Calculated properties

| crystal | symmetry | method | result |
|---|---|---|---|
| PdRh$_3$ | Pm$\bar{3}$m | MACE-MPA-0 (machine-learned potential) | unit-cell volume 57.78 Å³; number of atoms in the cell 4 |
| rock-salt MnS | - | revPBE | cell volume V (8 atoms) 139.7 Å³ |
| InGaAs$_2$ | P3m1 | PET-MAD-S 1.6 (machine-learned potential) | unit cell volume 307.9 Å³; number of atoms in the cell 12 |
| ZnSO$_4$·H$_2$O | C2/c | r²SCAN+rVV10 | unit cell volume (Z = 4) 346.7 Å³ |
| SnSb2O7 | C2221 | r²SCAN+rVV10 | unit cell volume 463.2 Å³; number of atoms in the cell 40 |
| RuAl$_2$ | Pnma | PET-MAD-S 1.6 (machine-learned potential) | unit cell volume (12 atoms) 166.1 Å³ |
| GeSe$_2$ | P6$_3$mc | vdW-DF-cx | unit cell volume 136.7 Å³; number of atoms in the cell 6; volume per atom 22.79 Å³ |
| BaAu$_2$P$_4$ | I4/mmm | BEEF-vdW | conventional cell volume 316.2 Å³; number of atoms in the cell 14 |